crystal; space group; theory; remark; result
tetradymite-type Sb2SeTe2; -; SevenNet-0+D3(BJ) (machine-learned potential); -; "cell volume (hexagonal axes) 447.4 Å³; number of formula units Z 3; volume per atom 29.83 Å³"
Ga4As3P; #25; DFT (PBEsol); -; "unit cell volume 176.0 Å³; number of atoms in the cell 8"
Ba4CoCuO6; #12; HISS; -; "volume of the conventional unit cell 415.9 Å³; number of formula units Z 2; volume per atom 17.33 Å³"
GaAl4As4Sb; #160; GFN1-xTB (tight binding); -; "unit cell volume (hexagonal axes) 686.6 Å³; number of formula units Z 3"
SnGeSiO6; #149; MACE-MPA-0+D3(BJ) (machine-learned potential); -; unit cell volume (9 atoms) 88.04 Å³
Au2InSb; P21/m; DFT (PBE); -; "unit cell volume 184.9 Å³; number of atoms in the cell 8; volume per atom 23.12 Å³"
InBN2; #160; r2SCAN meta-GGA; -; conventional cell volume (hexagonal axes, Z = 3) 127.0 Å³
MgZr2Mo; #123; r2SCAN meta-GGA; -; "volume of the unit cell 82.44 Å³; number of atoms in the cell 4"
Hg2PCl; #156; PET-OMat-S (machine-learned potential); -; "volume of the conventional unit cell 120.1 Å³; number of formula units Z 1"
ZrHf5C5N; #8; PET-MAD-S 1.6 (machine-learned potential); -; "unit-cell volume (Z = 2) 299.1 Å³; volume per atom 12.46 Å³"
LuTlSSe; #187; r2SCAN+rVV10; -; volume of the conventional unit cell (Z = 2) 207.2 Å³
TaW7; #12; DFT (PBEsol); -; cell volume (Z = 2) 254.2 Å³
NbNiNO; #129; BEEF-vdW; -; "unit cell volume 77.33 Å³; number of formula units Z 2"
copper zinc silicon sulfide (Cu2ZnSiS4); #7; HSE06 hybrid DFT; -; "volume of the unit cell 293.7 Å³; number of atoms in the cell 16; volume per atom 18.36 Å³"
Ta3W2Mo; #65; PET-OMat-S (machine-learned potential); -; "unit cell volume 204.2 Å³; number of atoms in the cell 12"
YPtIn2; Cmcm; r2SCAN meta-GGA; -; "volume of the conventional unit cell 351.8 Å³; number of atoms in the cell 16"
TaNbPt2Se6Te2; P3m1; r2SCAN+rVV10; -; "volume of the unit cell 563.6 Å³; number of atoms in the cell 24"
NaS4I; I41/amd; MACE-MPA-0 (machine-learned potential); -; unit cell volume (24 atoms) 687.7 Å³
B2 NiZr; -; LAK; -; "unit cell volume 34.27 Å³; number of formula units Z 1; volume per atom 17.14 Å³"
BaPtGe3; I4mm; DFT (PBEsol); -; "unit cell volume 210.9 Å³; number of formula units Z 2"
Li6Zn2O5; #12; r2SCAN+rVV10; -; "conventional cell volume 248.6 Å³; number of formula units Z 2"
NaBa4Lu3H6O6; #14; r2SCAN meta-GGA; -; "cell volume (Z = 2) 636.4 Å³; volume per atom 15.91 Å³"
Cs2HgSe2; #55; B3LYP; -; "unit cell volume 461.3 Å³; number of formula units Z 2; volume per atom 46.13 Å³"
Na2BaMnP2O8; #164; HSE06 hybrid DFT; -; "volume of the unit cell (Z = 1) 179.5 Å³; volume per atom 12.82 Å³"
HgZn5Te6; #21; r2SCAN meta-GGA; -; "unit-cell volume (24 atoms) 710.7 Å³; volume per atom 29.61 Å³"
Cs3Ag3F13; #1; r2SCAN meta-GGA; -; "conventional cell volume 374.7 Å³; number of formula units Z 1; volume per atom 19.72 Å³"
Ti2Pd2AlP; #160; r2SCAN meta-GGA; -; "conventional cell volume (hexagonal axes) 305.1 Å³; number of formula units Z 3"
Ti2Mn2VFeAl2; #115; DFT (PBEsol); doubtful; "cell volume V 104.2 Å³; number of atoms in the cell 8"
Fe2CoB2; #127; SevenNet-0 (machine-learned potential); doubtful: it relaxed to a cell whose proportions differ from the given one's by over 8%; "cell volume (10 atoms) 86.12 Å³; volume per atom 8.612 Å³"
PbGeS2; R-3m; r2SCAN meta-GGA; -; volume of the unit cell (hexagonal axes, 12 atoms) 276.6 Å³
Ho3V2Sn6; #59; DFT (PBE); -; "volume of the unit cell 519.4 Å³; number of atoms in the cell 22"
RbYIn2I6; R3; r2SCAN meta-GGA; -; volume of the conventional unit cell (hexagonal axes, 30 atoms) 1448 Å³